Computed values

HSE06 run on CuAgHgSnS₄ (space group I-4) finished: theoretical bandgap = 0.87 eV
r2SCAN+rVV10 run on La₅Y₃Se₈ (space group R-3m) finished: theoretical bandgap = 0.00 eV
HSE06 run on Ca₄SbS₂ (space group Cmcm) finished: theoretical bandgap = 0.71 eV
r2SCAN run on Tl₂Zr₃Se₆ (space group C2/m) finished: theoretical bandgap = 0.00 eV
HSE06 run on NaCa₂NpO₆ (space group R3) finished: theoretical bandgap = 3.28 eV
G0W0 with spin-orbit coupling run on NaNbN2 (space group R-3m) finished: theoretical bandgap = 1.80 eV
HSE06 run on Sr₂BN₂Br (space group R-3m) finished: theoretical bandgap = 3.40 eV
rVV10 run on HfTaSeTe₃ (space group Pm), +2% biaxial strain in the (001) plane finished: theoretical bandgap = 0.00 eV